Computed values

SrZrIrAl (F-43m) by HSE06 hybrid DFT => CBM effective mass 0.27 mₑ
AuCu<sub>2</sub>PS<sub>4</sub> (I-42m, tetragonal) by DFT (PBEsol) => CBM effective mass 0.15 mₑ